| compound | symmetry | case | theory | remark | result |
|---|---|---|---|---|---|
| CrO6PaRu | P-31c | - | r2SCAN+U | - | Cr-projected spin moment magnitude from a calculation with spin-orbit coupling 2.34 Bohr magnetons; Ru-projected spin moment magnitude from a calculation with spin-orbit coupling 1.07 Bohr magnetons; net spin magnetisation including spin-orbit coupling 1.01 μB per formula unit |
| T′-neodymium cuprate(101) slab | - | top layer O, then Nd, from the bulk band edges | DFT (r2SCAN) | 4f levels left out | VBM depth below vacuum 4.85 eV |
| Co2Y13 | P-1 | - | DFT (r2SCAN) | - | average QTAIM atomic volume of Y 28.9 Å³; average QTAIM atomic volume of Co 37.6 Å³ |
| ZnInMoO4 | Imma | - | r2SCAN+U | - | Zn rms displacement from equilibrium along a, ⟨u_a²⟩^(1/2), at 298 K 0.079 Å; u_rms(Zn) along b at 298 K 0.077 Å; rms vibrational amplitude of zinc in the c direction at 298 K 0.074 Å; In rms displacement from equilibrium along a, ⟨u_a²⟩^(1/2), at 298 K 0.063 Å; u_rms(In) along b at 298 K 0.073 Å; rms vibrational amplitude of indium in the c direction at 298 K 0.066 Å |
| CaPd2In2 | P21/m | - | DFT (r2SCAN) | - | density of electronic states at εF 0.44 per eV per atom |
| CaSb2S4 | C2 | - | DFT (r2SCAN) | signs depend on the cell's orientation | second harmonic generation (SHG) coefficient d22 8.04 pm/V; second harmonic generation (SHG) coefficient d23 -7.01 pm/V; second harmonic generation (SHG) coefficient d16 6.32 pm/V; second harmonic generation (SHG) coefficient d14 -4.52 pm/V |
| ScCu2Ge2 | P4/nmm | - | DFT (r2SCAN) | - | absorption cross section per particle volume (C_abs/V) for a small sphere immersed in water, 400 to 700 nm 14 μm²/μm³; absorption cross section per particle volume (C_abs/V) for a small sphere immersed in water, 700 to 1350 nm 4.0 μm²/μm³ |
| GaNa4Rh3S8 | R-3m | - | DFT (r2SCAN) | - | principal component of the electric field gradient at the gallium site 2.78 ×10²¹ V/m²; EFG asymmetry (Ga) 0.00; magnitude of the Ga quadrupole coupling constant 11.5 MHz; maximum gallium nuclear quadrupole resonance (NQR) frequency 5.74 MHz; principal component of the electric field gradient at the rhodium site 2.55 ×10²¹ V/m²; EFG asymmetry (Rh) 0.04 |
| BiIn2Sb3Te9 | Cm | two-dimensional (2D) nanosheet, number of layers: 1 | rVV10 | - | cleavage energy Ecl 0.44 J/m2 |
| In4As3P | Pmm2 | - | r2SCAN+rVV10 | - | centroid of the occupied As 4p PDOS (E_VBM = 0) -2.53 eV; P 3p electron count per atom (filled states) 3.8; centroid of the occupied P 3p PDOS (E_VBM = 0) -2.81 eV |
| FRaSe | C2/m | - | r2SCAN+rVV10 | - | V/N 26.0 Å³/atom |
| Tl2TaBr2Cl4 | C2/m | - | r2SCAN+rVV10 | - | E above hull 24 meV atom⁻¹; cohesive energy Ec 3.69 eV/atom; mass density 5.91 g/cc; DFT+SOC formation energy -1.281 eV/atom |
| Br2Cl2K6O | C2/m | - | r2SCAN+rVV10 shifted to the HSE06 gap | - | photon energy at which the direct absorption coefficient reaches 1 μm⁻¹ 2.92 eV; calculated absorption edge offset above Eg 0.12 eV; photon energy at which the direct absorption coefficient reaches 10 μm⁻¹ 5.70 eV; α_direct at λ = 589 nm 0.00 per μm; limiting efficiency of a 0.5-micrometre-thick solar cell based on the direct absorption spectrum 5.0 % |
| alpha-tin selenide | Pnma | As(Se), in the growth regime where the defect forms most readily | r2SCAN+rVV10 with HSE06 band edges | - | defect formation energy of the +1 charge state for EF at the valence band edge 1.01 eV; defect formation energy of the 0 charge state for EF at the valence band edge 0.76 eV; defect formation energy of the -1 charge state for EF at the valence band edge 0.90 eV |
| Ag2BaSSe3Si | P1 | - | r2SCAN+rVV10 and r2SCAN | signs depend on the cell's orientation | piezoelectric strain coefficient d31 -2.9 pC/N; piezoelectric strain coefficient d32 3.6 pC/N; piezoelectric strain coefficient d33 0.8 pC/N; piezoelectric strain coefficient d34 0.4 pC/N; piezoelectric strain coefficient d35 -3.6 pC/N; piezoelectric strain coefficient d36 -1.2 pC/N |
| amorphous Zr29.9Y4.1O66 | - | - | r2SCAN+rVV10 | a learned potential made the glass | ρ 5.62 g/cc |